{"compound": "KGa2PS6", "space_group": "P1", "method": "HSE06", "volume of the conventional unit cell [Å³]": 241.6, "number of formula units Z": 1}
{"compound": "Bi2Pt5", "space_group": "C2/c", "method": "r2SCAN", "volume of the unit cell [Å³]": 553.0, "number of formula units Z": 4}
{"compound": "Hf2PdSi2", "space_group": "Immm", "method": "r2SCAN", "volume of the conventional unit cell [Å³]": 164.8, "number of formula units Z": 2}
{"compound": "WLa2O6", "space_group": "I-42m", "method": "PBE", "cell volume (Z = 2) [Å³]": 303.9}
{"compound": "Pb4AuCs", "space_group": "I4/mcm", "method": "r2SCAN", "volume of the unit cell (Z = 4) [Å³]": 931.2, "volume per atom [Å³]": 38.80}
{"compound": "Ta2CrO7", "space_group": "I-4m2", "method": "r2SCAN", "cell volume (20 atoms) [Å³]": 256.4, "volume per atom [Å³]": 12.82}
{"compound": "tungstia (WO3)", "space_group": "P6/mmm", "method": "PET-OMat-S (machine-learned potential)", "cell volume V [Å³]": 44.55, "number of formula units Z": 1}
{"compound": "Mo2Hf", "space_group": "Fd-3m", "method": "r2SCAN", "volume of the unit cell (Z = 8) [Å³]": 429.6}